Simulation summary

1. LaSc2F3At6 (Cm): HSE06+D3(BJ) calculated band gap 2.15 eV
2. AgBS2 (C2/c), (11-1) surface, ending in S over Ag, from the bulk band edges: DFT-HSE06 VBM depth below vacuum 6.74 eV
3. BiSb3Te6 (Cm), free holes: HSE06 + SOC Seebeck coefficient (1e+18 cm⁻³ doping, 600 K) 59 uV/K, Seebeck coefficient (1e+19 cm⁻³ doping, 600 K) 194 uV/K, Seebeck coefficient (1e+20 cm⁻³ doping, 600 K) 173 uV/K, Seebeck coefficient (1e+21 cm⁻³ doping, 600 K) 39 uV/K
4. S (I222): DD-RSH-CAM calculated band gap 4.06 eV; vs measured: S (native sulfur, Fddd): band gap 2.6 eV (approximate)
5. UBr3Cl (C2/m): r2SCAN+rVV10 shifted to the HSE06 gap refractive index at 589 nm at 43° to the c axis 1.92, index of refraction at 589 nm along a principal axis tilted 36° from a 2.04, n (E ∥ b, λ = 589 nm) 2.05
6. Al3B3N4As2 (Amm2): rev-vdW-DF2 formation energy -0.27 eV per atom
7. Sr4GaTaO8 (Cmmm), holes: HSE06 + SOC Seebeck coefficient (1e+18 cm⁻³ doping, 900 K) 782 uV/K, Seebeck coefficient (1e+19 cm⁻³ doping, 900 K) 584 uV/K, Seebeck coefficient (1e+20 cm⁻³ doping, 900 K) 386 uV/K, Seebeck coefficient (1e+21 cm⁻³ doping, 900 K) 194 uV/K
8. Ta5VC3 (P3m1): PBEsol+DMFT maximum long-time d-shell magnetic moment in the paramagnetic phase 0.118 μ_B, maximum short-time (τ = 0) d-shell moment 1.777 μ_B, quasiparticle mass enhancement factor m*/m_b 1.087